DFT results

Task: estimate the r2SCAN result for ZnAgCuSiSTe<sub>3</sub> (space group P1, #1).
Answer: ΔH<sub>f</sub> -0.29 eV per atom

Q: What does r2SCAN give for Ni<sub>9</sub>YLa<sub>2</sub> (space group R-3m, #166) (shear strain of +2.25% between the [0001] and [1-100] directions)?
A: The D(E) averaged from about 0.4 eV below to about 0.4 eV above E<sub>F</sub> is 0.926 states/eV per atom, the E<sub>strained</sub> − E<sub>unstrained</sub> is 1.029 meV atom⁻¹ and the shear component of the stress tensor is 0.995 GPa.

Task: estimate the r2SCAN result for a neutral S vacancy in La2O2(SO4) (space group C2/c) (S-rich).
Answer: total magnetic moment change ΔM 0.0 μB

Q: What does r²SCAN+rVV10 give for CrLiGeS<sub>3</sub> (space group P2<sub>1</sub>/m, #11)?
A: The b-axis hole effective mass is 0.58 mₑ, the hole effective mass along a is 2.5 mₑ and the out-of-plane hole effective mass (⊥ ab) is 12 mₑ.

Task: estimate the EV93 result for a (101)-cut slab of GaPt<sub>3</sub> (ca. 9 Å thick, outermost platinum exchanged for cobalt).
Answer: calculated band-gap energy 0.00 eV

Q: What does PET-OMat-S (machine-learned potential) give for LuCsSTe (space group R3m, #160)?
A: The bulk modulus B<sub>0</sub> is 34 GPa.

Task: estimate the HSE06 result for a mercury vacancy defect (Vac<sub>Hg</sub>) in CdHgMg<sub>2</sub>Se<sub>4</sub> (space group I-42m, #121) (remark: further charges may be stable).
Answer: (+2/0) charge transition level above the VBM 0.69 eV, (+2/0) charge transition level below the CBM 1.29 eV, (0/-2) charge transition level above the VBM 0.93 eV and (0/-2) charge transition level below the CBM 1.05 eV

Q: What does r2SCAN give for CuNiZrSc (space group F-43m, #216)?
A: The Cu 3d electron count per atom (filled states) is 9.6 and the occupied Cu 3d band centre relative to E<sub>F</sub> is -3.57 eV.

Q: What does r2SCAN give for RuGaSr<sub>4</sub>O<sub>8</sub> (space group Cmmm, #65) (at a temperature of 300 K)?
A: The phonon frequency at 50% of cumulative κ<sub>lat</sub> (grain size 100 nm) is 83 cm^-1 and the phonon frequency at 90% of cumulative κ<sub>lat</sub> (grain size 100 nm) is 311 cm^-1.

Q: What does r2SCAN give for L12 Ni<sub>3</sub>Mn (space group Pm-3m, #221) (at a temperature of 300 K) (remark: metallic, and in good metals electrons carry most of the heat; the lattice part leaves out scattering by electrons, so may be too high)?
A: The electronic thermal conductivity at room temperature from the Wiedemann–Franz law (PBEsol) is 130 W/m-K, the phononic part of the thermal conductivity is 32 W/m-K, the monoisotopic lattice thermal conductivity is 38 W/m-K, the lattice thermal conductivity κ<sub>L</sub> for 100 nm grains is 25 W/m-K, the phonon thermal diffusivity is 9.6 mm²/s, the volumetric specific heat at constant volume is 3.39 MJ/(m³ K) and the heat-capacity-weighted mean anharmonic linewidth relative to frequency (%) is 0.49.

Task: estimate the r²SCAN+rVV10 result for TlAuUTe3 (space group P21/m).
Answer: calculated band-gap energy 0.00 eV

Q: What does LDA give for a (010)-oriented CaP<sub>4</sub> surface (space group P2<sub>1</sub>/c, #14) (slab thickness = 7.7 Å)?
A: The E<sub>vac</sub> − E<sub>CBM</sub> is 3.70 eV.

Q: What does r²SCAN+rVV10 give for Sn4PSe3 (space group I4/mmm)?
A: The calculated band-gap energy is 0.00 eV.

Task: estimate the r2SCAN result for Pt<sub>4</sub>Hf<sub>3</sub>Sc (space group Pm, #6).
Answer: bulk modulus B<sub>0</sub> 172 GPa

Q: What does r²SCAN+rVV10 with HSE06 band edges give for magnesium at the copper position (Mg<sub>Cu</sub>) in CuLa<sub>3</sub>GeSe<sub>7</sub> (space group P6<sub>3</sub>, #173) (under the most favorable growth conditions for the defect) (remark: further charges may be stable)?
A: The defect formation energy ΔH<sub>D</sub>,q (q = +1, E<sub>F</sub> = E<sub>V</sub>) is -0.60 eV and the defect formation energy ΔH<sub>D</sub>,q (q = 0, E<sub>F</sub> = E<sub>V</sub>) is 1.51 eV.

Task: estimate the r²SCAN+rVV10 result for monolayer MoSSe (Se side down) on Ru(10-11).
Answer: unrelaxed interfacial cleavage energy 1.608 J m⁻², height of the monolayer above the substrate surface 2.177 Å, WF of the contact 5.001 eV and vacuum level (VL) shift due to the added sheet 0.280 eV

Task: estimate the r2SCAN result for europium oxyfluoride (space group R-3m, #166) (at a temperature of 600 K).
Answer: phonon frequency at 50% of cumulative κ<sub>lat</sub> (grain size 100 nm) 86 cm^-1 and phonon frequency at 90% of cumulative κ<sub>lat</sub> (grain size 100 nm) 230 cm^-1

Q: What does HSEsol give for K<sub>2</sub>GeBr<sub>6</sub> (space group I4/m, #87)?
A: The calculated direct band gap is 2.124 eV and the median photon energy of the optical transitions is 8.787 eV.

Task: estimate the r2SCAN result for Al<sub>9</sub>Mg<sub>2</sub>La (space group R-3m, #166).
Answer: rigidity modulus 32.2 GPa, Young modulus 84.1 GPa, transverse contraction ratio 0.31, density ρ 3.11 g/cm3, hydrostatic bulk modulus 72.2 GPa and universal elastic anisotropy (A<sub>U</sub>) 0.14

Task: estimate the r2SCAN result for Co<sub>4</sub>La<sub>2</sub>GeSi<sub>3</sub> (space group P4mm, #99).
Answer: rigidity modulus 72.3 GPa, Young modulus 178 GPa, transverse contraction ratio 0.23, density ρ 6.75 g/cm3, hydrostatic bulk modulus 107 GPa and universal elastic anisotropy (A<sub>U</sub>) 0.75

Q: What does r2SCAN give for AuAg<sub>2</sub>Y<sub>2</sub> (space group I4/mmm, #139)?
A: The resistivity × MFP, worst axis is 17.3 ×10⁻¹⁶ Ω m².

Q: What does r²SCAN+rVV10 shifted to the HSE06 gap give for TiCu<sub>2</sub>Fr<sub>2</sub>Te<sub>4</sub> (space group C222, #21)?
A: The zero-frequency electronic refractive index is 2.65, the ε<sub>∞</sub> is 7.01, the real part of the complex refractive index at 589 nm is 3.36, the optical anisotropy Δn in the long-wavelength limit is 0.172, the optical anisotropy Δn (589 nm) is 0.368 and the photon energy at which the direct absorption coefficient reaches 1 μm⁻¹ is 2.07 eV.

Q: What does r2SCAN give for ZrFe (space group Pm-3m)?
A: The second-order elastic constant C<sub>11</sub> is 248 GPa, the second-order elastic constant C<sub>12</sub> is 59.5 GPa and the second-order elastic constant C<sub>44</sub> is 39.1 GPa.

Q: What does r²SCAN+rVV10 give for Fm-3m VH2(110) on P63/mmc AgAlO2(10-10) (remark: this method failed a lab check: work of separation)?
A: The work of separation per unit area is 1.99 J m⁻².

Task: estimate the r²SCAN+rVV10 result for C<sub>22</sub>H<sub>28</sub>N<sub>2</sub>O<sub>6</sub> (space group P-1, #2).
Answer: energy above the convex hull 173 meV atom⁻¹, cohesion energy 4.78 eV per atom and density ρ 1.39 g/cm3

Q: What does r²SCAN + SOC give for conduction-band electrons in gallium vanadate (space group C2/m, #12)?
A: The Seebeck coefficient at room temperature and a carrier concentration of 1e+18 cm⁻³ is -788 μV/K, the Seebeck coefficient at room temperature and a carrier concentration of 1e+19 cm⁻³ is -590 μV/K, the Seebeck coefficient at room temperature and a carrier concentration of 1e+20 cm⁻³ is -392 μV/K and the Seebeck coefficient at room temperature and a carrier concentration of 1e+21 cm⁻³ is -197 μV/K.

Task: estimate the r²SCAN+rVV10 result for Sr2OIBr (space group C2/m).
Answer: O-site V<sub>zz</sub> -1.71 ×10²¹ V/m², η of the EFG at O 0.06, absolute value of the nuclear quadrupole coupling constant of oxygen 1.06 MHz, position of the highest-frequency peak in the oxygen NQR spectrum 0.317 MHz, I-site V<sub>zz</sub> -2.35 ×10²¹ V/m² and η of the EFG at I 0.63

Q: What does r2SCAN give for AgPtZr (space group I4mm, #107)?
A: The absorption cross section per unit volume of a small sphere in water from 400 to 700 nm is 13 μm²/μm³ and the absorption cross section per unit volume of a small sphere in water from 700 to 1350 nm is 4.3 μm²/μm³.

Q: What does r²SCAN+rVV10 give for Au<sub>2</sub>La<sub>3</sub>As<sub>4</sub> (space group C2/m, #12)?
A: The 450 nm reflectance is 46 %, the 550 nm reflectance is 44 %, the 633 nm reflectance is 45 % and the 650 nm reflectance is 45 %.

Q: What does r²SCAN+rVV10 give for VRa<sub>4</sub>N<sub>4</sub> (space group P-1, #2)?
A: The mean atoms-in-molecules (AIM) charge on Ra is 1.22 e, the mean atoms-in-molecules (AIM) charge on V is 1.85 e and the mean atoms-in-molecules (AIM) charge on N is -1.68 e.

Q: What does r2SCAN give for NaCaBeF5 (space group C2/c)?
A: The minimum beryllium–fluorine bond distance d<sub>min</sub> is 1.56 Å, the minimum calcium–fluorine bond distance d<sub>min</sub> is 2.17 Å and the minimum sodium–fluorine bond distance d<sub>min</sub> is 2.17 Å.

Q: What does r²SCAN+rVV10 give for a statistically disordered mixed crystal of Mg<sub>0.75</sub>Mn<sub>0.25</sub>Se (space group F-43m, #216)?
A: The mean atomic volume is 25.7 Å³/atom.